Simulation summary

1. LaCu2Si (No. 166): DFT-r2SCAN field gradient Vzz (La) -9.93 ×10²¹ V/m², field gradient's asymmetry (La) 0.00, quadrupole coupling size (La) 49.4 MHz, highest NQR line (La) 10.6 MHz, field gradient Vzz (Cu) 4.53 ×10²¹ V/m², field gradient's asymmetry (Cu) 0.00
2. Mg3Pd5Ag (No. 193): DFT-r2SCAN field gradient Vzz (Mg) 0.40 ×10²¹ V/m², field gradient's asymmetry (Mg) 0.77, quadrupole coupling size (Mg) 1.91 MHz, highest NQR line (Mg) 0.526 MHz
3. CaIr2Zn2B (No. 123): DFT-r2SCAN field gradient Vzz (Ca) -1.42 ×10²¹ V/m², field gradient's asymmetry (Ca) 0.00, quadrupole coupling size (Ca) 1.40 MHz, highest NQR line (Ca) 0.300 MHz, field gradient Vzz (Zn) -6.20 ×10²¹ V/m², field gradient's asymmetry (Zn) 0.00
4. MgIr3 (Cmmm): DFT-r2SCAN field gradient Vzz (Mg) 1.46 ×10²¹ V/m², field gradient's asymmetry (Mg) 0.00, quadrupole coupling size (Mg) 7.01 MHz, highest NQR line (Mg) 2.10 MHz
5. NaAgC2 (P4/mmm): DFT-r2SCAN field gradient Vzz (Na) 1.97 ×10²¹ V/m², field gradient's asymmetry (Na) 0.00, quadrupole coupling size (Na) 4.95 MHz, highest NQR line (Na) 2.47 MHz, field gradient Vzz (Ag) -37.1 ×10²¹ V/m², field gradient's asymmetry (Ag) 0.00
6. Sr4MnN4 (No. 2): DFT-r2SCAN field gradient Vzz (Mn) -1.13 ×10²¹ V/m², field gradient's asymmetry (Mn) 0.83, quadrupole coupling size (Mn) 9.00 MHz, highest NQR line (Mn) 2.45 MHz
7. Nb2VSi2 (No. 127): DFT-r2SCAN field gradient Vzz (Nb) 1.58 ×10²¹ V/m², field gradient's asymmetry (Nb) 0.07, quadrupole coupling size (Nb) 12.2 MHz, highest NQR line (Nb) 2.04 MHz, field gradient Vzz (V) 1.07 ×10²¹ V/m², field gradient's asymmetry (V) 0.00
8. Mg2NiGa8 (No. 123): DFT-r2SCAN field gradient Vzz (Mg) 0.30 ×10²¹ V/m², field gradient's asymmetry (Mg) 0.00, quadrupole coupling size (Mg) 1.44 MHz, highest NQR line (Mg) 0.433 MHz
9. LaMgCuSi2 (No. 119): DFT-r2SCAN field gradient Vzz (La) 6.42 ×10²¹ V/m², field gradient's asymmetry (La) 0.00, quadrupole coupling size (La) 32.0 MHz, highest NQR line (La) 6.85 MHz, field gradient Vzz (Mg) -0.84 ×10²¹ V/m², field gradient's asymmetry (Mg) 0.00
10. SrAu2Sn2 (No. 11): DFT-r2SCAN field gradient Vzz (Sr) 1.96 ×10²¹ V/m², field gradient's asymmetry (Sr) 0.18, quadrupole coupling size (Sr) 14.5 MHz, highest NQR line (Sr) 2.41 MHz
11. Nb2WMn (P4/mmm): DFT-r2SCAN field gradient Vzz (Mn) 1.80 ×10²¹ V/m², field gradient's asymmetry (Mn) 0.00, quadrupole coupling size (Mn) 14.4 MHz, highest NQR line (Mn) 4.31 MHz
12. K2SiAs2 (No. 72): r2SCAN+rVV10 field gradient Vzz (K) 2.01 ×10²¹ V/m², field gradient's asymmetry (K) 0.59, quadrupole coupling size (K) 2.94 MHz, highest NQR line (K) 1.55 MHz, field gradient Vzz (Si) 0.28 ×10²¹ V/m², field gradient's asymmetry (Si) 0.31
13. Mg5Ga5Sn (No. 187): DFT-r2SCAN field gradient Vzz (Sn) 1.95 ×10²¹ V/m², field gradient's asymmetry (Sn) 0.00
14. ordered Sr4As0.5P2.5 (No. 82): r2SCAN+rVV10 field gradient Vzz (As) 3.26 ×10²¹ V/m², field gradient's asymmetry (As) 0.00, quadrupole coupling size (As) 24.5 MHz, highest NQR line (As) 12.3 MHz
15. PtScF6 (No. 2): DFT-r2SCAN field gradient Vzz (Sc) -5.18 ×10²¹ V/m², field gradient's asymmetry (Sc) 0.10, quadrupole coupling size (Sc) 27.5 MHz, highest NQR line (Sc) 5.90 MHz
16. Fe4GeO8 (No. 12): r2SCAN+U field gradient Vzz (Ge) -8.58 ×10²¹ V/m², field gradient's asymmetry (Ge) 0.61, quadrupole coupling size (Ge) 40.6 MHz, highest NQR line (Ge) 6.57 MHz
17. MnPS4 (P-1): r2SCAN+rVV10 field gradient Vzz (Mn) -2.14 ×10²¹ V/m², field gradient's asymmetry (Mn) 0.94, quadrupole coupling size (Mn) 17.1 MHz, highest NQR line (Mn) 4.57 MHz, field gradient Vzz (P) -0.88 ×10²¹ V/m², field gradient's asymmetry (P) 0.88
18. BaAg6Sb2 (No. 123): DFT-r2SCAN field gradient Vzz (Ba) 1.39 ×10²¹ V/m², field gradient's asymmetry (Ba) 0.00, quadrupole coupling size (Ba) 7.94 MHz, highest NQR line (Ba) 3.97 MHz, field gradient Vzz (Sb) 25.1 ×10²¹ V/m², field gradient's asymmetry (Sb) 0.00
19. ZnCoF4 (No. 15): r2SCAN+U field gradient Vzz (Zn) -3.50 ×10²¹ V/m², field gradient's asymmetry (Zn) 0.49, quadrupole coupling size (Zn) 10.3 MHz, highest NQR line (Zn) 2.97 MHz, field gradient Vzz (Co) 6.43 ×10²¹ V/m², field gradient's asymmetry (Co) 0.42
20. ScMn12 (No. 119): DFT-r2SCAN field gradient Vzz (Sc) 0.37 ×10²¹ V/m², field gradient's asymmetry (Sc) 0.00, quadrupole coupling size (Sc) 1.96 MHz, highest NQR line (Sc) 0.419 MHz
21. Rb2GeW3O12 (No. 5): DFT-r2SCAN field gradient Vzz (Rb) -1.56 ×10²¹ V/m², field gradient's asymmetry (Rb) 0.30, quadrupole coupling size (Rb) 5.03 MHz, highest NQR line (Rb) 2.55 MHz, field gradient Vzz (Ge) -1.13 ×10²¹ V/m², field gradient's asymmetry (Ge) 0.52
22. Hf2ZnC (No. 166): DFT-r2SCAN field gradient Vzz (Hf) 13.4 ×10²¹ V/m², field gradient's asymmetry (Hf) 0.00, quadrupole coupling size (Hf) 1092 MHz, highest NQR line (Hf) 234 MHz, field gradient Vzz (Zn) -9.37 ×10²¹ V/m², field gradient's asymmetry (Zn) 0.00
23. V6ZnAl (Amm2): DFT-r2SCAN field gradient Vzz (Zn) -1.09 ×10²¹ V/m², field gradient's asymmetry (Zn) 0.52, quadrupole coupling size (Zn) 3.22 MHz, highest NQR line (Zn) 0.921 MHz, field gradient Vzz (Al) -0.34 ×10²¹ V/m², field gradient's asymmetry (Al) 0.10
24. CsRb2Al3F12 (No. 166): DFT-r2SCAN field gradient Vzz (Cs) -0.83 ×10²¹ V/m², field gradient's asymmetry (Cs) 0.00, quadrupole coupling size (Cs) 0.068 MHz, highest NQR line (Cs) 0.015 MHz, field gradient Vzz (Rb) -4.92 ×10²¹ V/m², field gradient's asymmetry (Rb) 0.00
25. ordered CoGa0.25Al0.75 (No. 47): DFT-r2SCAN field gradient Vzz (Ga) 0.57 ×10²¹ V/m², field gradient's asymmetry (Ga) 0.25, quadrupole coupling size (Ga) 2.36 MHz, highest NQR line (Ga) 1.19 MHz
26. C16H9NO6 (Pc): r2SCAN+rVV10 field gradient Vzz (N) -2.62 ×10²¹ V/m², field gradient's asymmetry (N) 0.09, quadrupole coupling size (N) 1.30 MHz, highest NQR line (N) 1.00 MHz
27. Ta6RhSb (No. 200): DFT-r2SCAN field gradient Vzz (Ta) 15.9 ×10²¹ V/m², field gradient's asymmetry (Ta) 0.95, quadrupole coupling size (Ta) 1215 MHz, highest NQR line (Ta) 235 MHz, field gradient Vzz (Rh) 0.00 ×10²¹ V/m², field gradient Vzz (Sb) 0.00 ×10²¹ V/m²
28. CsSrGaF6 (No. 149): DFT-r2SCAN field gradient Vzz (F) 8.31 ×10²¹ V/m², field gradient's asymmetry (F) 0.11
29. SrPd4Bi (No. 216): DFT-r2SCAN field gradient Vzz (Sr) 0.00 ×10²¹ V/m², field gradient Vzz (Pd) -8.01 ×10²¹ V/m², field gradient's asymmetry (Pd) 0.00, quadrupole coupling size (Pd) 128 MHz, highest NQR line (Pd) 38.4 MHz, field gradient Vzz (Bi) 0.00 ×10²¹ V/m²
30. Mn6O11F (No. 5): r2SCAN+U field gradient Vzz (F) -11.4 ×10²¹ V/m², field gradient's asymmetry (F) 0.41
31. KTh2V3O12 (No. 15): DFT-r2SCAN field gradient Vzz (K) -2.00 ×10²¹ V/m², field gradient's asymmetry (K) 0.46, quadrupole coupling size (K) 2.91 MHz, highest NQR line (K) 1.51 MHz, field gradient Vzz (Th) 38.5 ×10²¹ V/m², field gradient's asymmetry (Th) 0.51
32. RbMn(SO4)2 (No. 12): r2SCAN+U field gradient Vzz (Rb) -2.85 ×10²¹ V/m², field gradient's asymmetry (Rb) 0.16, quadrupole coupling size (Rb) 9.21 MHz, highest NQR line (Rb) 4.62 MHz, field gradient Vzz (Mn) -5.62 ×10²¹ V/m², field gradient's asymmetry (Mn) 0.17